First-principles data

r²SCAN gives amorphous Ni44Au31B18P7 (remark: a learned potential made the glass) a vibrational entropy at 300 K of 3.94 k_B per atom and a zero-point energy of 40.8 meV/atom.
r²SCAN gives TiAgAl$_{2}$ (space group P4/mmm, tetragonal) an energy above hull of 89 meV/atom, a cohesive energy of 3.95 eV/atom, a states at Fermi level of 0.54 per eV per atom, an unenhanced Sommerfeld coefficient of 5.12 mJ/(mol K²) and a density of 5.41 g/cm³.
r²SCAN predicts that Cu$_{3}$MnSe$_{2}$S$_{2}$ (space group Cmm2, orthorhombic) has a vibrational entropy (50 K) of 33.6 J/(mol K), a vibrational entropy (100 K) of 94.4 J/(mol K), a vibrational entropy (200 K) of 195.2 J/(mol K), a vibrational entropy (298 K) of 265.6 J/(mol K), a vibrational entropy (600 K) of 399.2 J/(mol K) and a vibrational entropy (1000 K) of 500.0 J/(mol K).
r2SCAN, harmonic, at constant volume gives WSi (space group P4/nmm, tetragonal) a harmonic heat capacity at 298 K by r2SCAN of 43.6 J/(mol K).
r²SCAN predicts that MgPt$_{2}$O$_{6}$ (space group P$\bar{3}$1m, trigonal) has an energy above hull of 91 meV/atom, a cohesive energy of 4.35 eV/atom, a states at Fermi level of 0.26 per eV per atom, an unenhanced Sommerfeld coefficient of 5.49 mJ/(mol K²), a density of 8.57 g/cm³ and a formation energy with spin-orbit coupling of -1.032 eV/atom.
r²SCAN gives Pd$_{6}$Ag$_{3}$Sb (space group P2$_{1}$/m, monoclinic) an energy above hull of 18 meV/atom, a cohesive energy of 3.78 eV/atom, a states at Fermi level of 0.32 per eV per atom, an unenhanced Sommerfeld coefficient of 7.5 mJ/(mol K²), a density of 11.07 g/cm³ and a formation energy with spin-orbit coupling of -0.198 eV/atom.
PBEsol+DMFT predicts that TiTaNi$_{2}$Al$_{4}$ (space group Pmm2, orthorhombic) has an electronic heat capacity coefficient γ of 13.328 mJ/(mol K²).
r²SCAN gives LaRhAg (space group Cmcm, orthorhombic) an energy above hull of 57 meV/atom, a cohesive energy of 4.58 eV/atom, a states at Fermi level of 0.52 per eV per atom, an unenhanced Sommerfeld coefficient of 3.66 mJ/(mol K²) and a density of 8.66 g/cm³.
PBEsol+DMFT gives Y4HfRu (space group P4/mmm) (remark: doubtful: the k-mesh, or the interpolation on it, may be too coarse) an electronic heat capacity coefficient γ of 15.858 mJ/(mol K²).
PBEsol+DMFT at 600 K with a fixed double counting gives Fe$_{5}$B$_{6}$ (space group Cmmm, orthorhombic) a magnetic ions' share of the states at the poorer edge of the gap by DMFT, taken as 0 if there is no gap or a wide band sets it of 0.00 % and an electronic heat capacity coefficient by DMFT of 98 mJ/(mol K²).
r²SCAN predicts that CeMn2GeN (space group Cmcm) has an energy above hull of 0.0 meV/atom, a cohesive energy of 4.68 eV/atom, a states at Fermi level of 0.16 per eV per atom, an unenhanced Sommerfeld coefficient of 1.85 mJ/(mol K²) and a density of 6.91 g/cm³.
PBEsol+DMFT predicts that Y3Ru2Ni (space group P4/mmm) has an electronic heat capacity coefficient γ of 6.000 mJ/(mol K²).
r²SCAN predicts that CrPd$_{2}$Cu$_{2}$ (space group C2/m, monoclinic) has an energy above hull of 41 meV/atom, a cohesive energy of 3.98 eV/atom, a states at Fermi level of 0.41 per eV per atom, an unenhanced Sommerfeld coefficient of 4.90 mJ/(mol K²) and a density of 9.60 g/cm³.
r²SCAN predicts that Ti2Fe3Sb2 (space group R3m) has an isochoric heat capacity (50 K) of 28.0 J/(mol K), an isochoric heat capacity (100 K) of 91.0 J/(mol K), an isochoric heat capacity (200 K) of 145.6 J/(mol K), an isochoric heat capacity (298 K) of 160.3 J/(mol K), an isochoric heat capacity (600 K) of 170.8 J/(mol K) and an isochoric heat capacity (1000 K) of 173.6 J/(mol K).
r²SCAN predicts that YNiIr (space group Imma, orthorhombic) has an energy above hull of 0.0 meV/atom, a cohesive energy of 5.97 eV/atom, a states at Fermi level of 0.80 per eV per atom, an unenhanced Sommerfeld coefficient of 5.67 mJ/(mol K²), a density of 11.46 g/cm³ and a formation energy with spin-orbit coupling of -0.676 eV/atom.
PBEsol+DMFT predicts that RhPb$_{2}$ (space group I4/mcm, tetragonal) has an electronic heat capacity coefficient γ of 4.104 mJ/(mol K²).
r²SCAN gives EuNiGeSi (space group Cmcm) an energy above hull of 0.0 meV/atom, a cohesive energy of 4.56 eV/atom, a states at Fermi level of 0.58 per eV per atom, an unenhanced Sommerfeld coefficient of 5.48 mJ/(mol K²) and a density of 7.26 g/cm³.
r2SCAN+rVV10 predicts that a-Ta$_{0.54}$Nb$_{0.36}$Si$_{0.1}$O$_{2.45}$ (remark: a learned potential made the glass) has a vibrational entropy at 300 K of 2.36 k_B per atom and a zero-point energy of 74.7 meV/atom.
r²SCAN predicts that Ca$_{3}$Cu$_{2}$Zn$_{2}$P$_{4}$ (space group P$\bar{3}$m1, trigonal) has a vibrational entropy (50 K) of 22 J/(mol K), a vibrational entropy (100 K) of 94 J/(mol K), a vibrational entropy (200 K) of 229 J/(mol K), a vibrational entropy (298 K) of 326 J/(mol K), a vibrational entropy (600 K) of 508 J/(mol K) and a vibrational entropy (1000 K) of 647 J/(mol K).
r2SCAN+rVV10 predicts that a-Ge$_{8}$Sb$_{8}$Te$_{84}$ (remark: a learned potential made the glass) has a vibrational entropy at 300 K of 6.12 k_B per atom and a zero-point energy of 17.0 meV/atom.
r2SCAN+rVV10 gives Na$_{3}$Tl$_{3}$CaI$_{8}$ (space group R$\bar{3}$m, rhombohedral) a vibrational entropy (50 K) of 216 J/(mol K), a vibrational entropy (100 K) of 422 J/(mol K), a vibrational entropy (200 K) of 663 J/(mol K), a vibrational entropy (298 K) of 808 J/(mol K), a vibrational entropy (600 K) of 1068 J/(mol K) and a vibrational entropy (1000 K) of 1258 J/(mol K).
r2SCAN+rVV10, harmonic, at constant volume gives TlSe-type thallium indium disulfide (TlInS2) (space group I4/mcm, tetragonal) a harmonic heat capacity at 298 K by r2SCAN of 94.0 J/(mol K).
r2SCAN+rVV10 predicts that CsCu2TcCl8 (space group C2/m) has an energy above hull of 78 meV/atom, a cohesive energy of 3.31 eV/atom, a states at Fermi level of 0.46 per eV per atom, an unenhanced Sommerfeld coefficient of 13.0 mJ/(mol K²) and a density of 3.36 g/cm³.
r²SCAN predicts that Sc$_{3}$NiRh$_{2}$Ga$_{3}$ (space group P$\bar{6}$2m, hexagonal) has an energy above hull of 22 meV/atom, a cohesive energy of 4.85 eV/atom, a states at Fermi level of 0.53 per eV per atom, an unenhanced Sommerfeld coefficient of 11.25 mJ/(mol K²) and a density of 6.94 g/cm³.